| Crystal | Symmetry | Functional | Result |
|---|---|---|---|
| AuGaTe2 | P3m1 | LDA | conventional cell volume (Z = 1) 117.8 Å³ |
| rhombohedral Co$_6$Nb$_3$Ta$_4$ | R$\bar{3}$m | r²SCAN | conventional cell volume (hexagonal axes) 556.5 Å³; number of atoms in the cell 39 |
| monoclinic MoTiS$_3$ | P2$_1$/m | r²SCAN | conventional cell volume 169.8 Å³; number of atoms in the cell 10 |
| monoclinic Cd$_3$SbBr$_3$ | Pm | MACE-MPA-0 (machine-learned potential) | conventional cell volume 276.1 Å³; number of atoms in the cell 7 |
| rhombohedral In$_4$ZnP$_4$Se | R3m | PBEsol | conventional cell volume (hexagonal axes) 746.9 Å³; number of formula units Z 3 |
| orthorhombic SnHgAg$_2$S$_2$Te$_2$ | Fmm2 | SOGGA | conventional cell volume (32 atoms) 887.5 Å³ |
| orthorhombic PtRh$_3$Y$_3$LaSbTe$_3$ | Amm2 | r2SCAN+rVV10 | conventional cell volume 566.9 Å³; number of formula units Z 2; volume per atom 23.62 Å³ |
| tetragonal SnMg$_4$O$_5$ | I4/mmm | r2SCAN+rVV10 | conventional cell volume (40 atoms) 436.0 Å³ |
| orthorhombic Ni$_2$Nd$_3$SrO$_8$ | Amm2 | PBE+U | conventional cell volume (Z = 2) 364.0 Å³ |
| rhombohedral Pt$_3$PdSc$_4$ | R$\bar{3}$m | PBEsol | conventional cell volume (hexagonal axes, Z = 3) 416.5 Å³ |
| trigonal HfAg$_2$Br$_6$ | P$\bar{3}$1m | r2SCAN+D3(BJ) | conventional cell volume (9 atoms) 261.2 Å³ |
| monoclinic Hf$_2$N$_2$AtBr | C2/c | HSE06+D3(BJ) | conventional cell volume 543.1 Å³; number of formula units Z 4 |
| monoclinic AgCeCl$_6$ | P2$_1$/c | r2SCAN+U | conventional cell volume 454.6 Å³; number of atoms in the cell 16 |
| rock-salt tin(II) telluride | Fm$\bar{3}$m | r2SCAN+rVV10 | conventional cell volume (Z = 4) 253.5 Å³; volume per atom 31.69 Å³ |
| TiNb2Ru3 | P4/mmm | HSE06 | conventional cell volume 90.37 Å³; number of formula units Z 1 |
| B2 rhodium aluminide | Pm$\bar{3}$m | PBEsol | conventional cell volume 26.25 Å³; number of atoms in the cell 2 |
| trigonal ordered Mg$_{0.25}$Cd$_{0.75}$S | P3m1 | PBEsol+D3(BJ) | conventional cell volume 190.1 Å³; number of atoms in the cell 8 |
| NaCl-type lanthanum monotelluride | - | r²SCAN | conventional cell volume (Z = 4) 273.8 Å³ |
| tetragonal In$_2$B$_3$N$_5$ | I$\bar{4}$m2 | r2SCAN+D4 | conventional cell volume 180.3 Å³; number of formula units Z 2; volume per atom 9.014 Å³ |
| CH3Br | P21/c | PBEsol+D3(BJ) | conventional cell volume (Z = 4) 249.9 Å³ |
| tetragonal RhZr$_2$Mg | P4mm | optB88-vdW | conventional cell volume (Z = 1) 78.56 Å³ |
| monoclinic Y$_4$Ge$_5$Si$_2$ | P2/m | r²SCAN | conventional cell volume (Z = 1) 229.4 Å³ |
| trigonal Zr$_3$Sc$_3$N$_2$S$_4$ | P3m1 | r²SCAN | conventional cell volume 187.1 Å³; number of formula units Z 1; volume per atom 15.59 Å³ |
| ThTi2O6 | C2/m | r2SCAN+rVV10 | conventional cell volume (18 atoms) 230.0 Å³; volume per atom 12.78 Å³ |
| orthorhombic TaAm$_3$O$_7$ | Cmcm | r²SCAN | conventional cell volume 623.9 Å³; number of formula units Z 4 |
| tetragonal V$_3$Ti | P4/mmm | PBEsol | conventional cell volume 54.91 Å³; number of atoms in the cell 4 |
| GaB5Sb2As4 | Cm | PBE | conventional cell volume (24 atoms) 403.6 Å³; volume per atom 16.82 Å³ |
| SrZn4Se5 | P213 | r2SCAN+rVV10 | conventional cell volume (40 atoms) 948.8 Å³; volume per atom 23.72 Å³ |
| VFe3 | Fm-3m | revTPSS | conventional cell volume 179.4 Å³; number of formula units Z 4 |
| orthorhombic Mn$_2$YO$_5$ | Pbam | r²SCAN | conventional cell volume 347.5 Å³; number of formula units Z 4 |
| trigonal SnRbP | P3m1 | PET-OMat-S (machine-learned potential) | conventional cell volume 97.77 Å³; number of atoms in the cell 3 |
| AuZn | Fd-3m | PBEsol | conventional cell volume (16 atoms) 249.3 Å³ |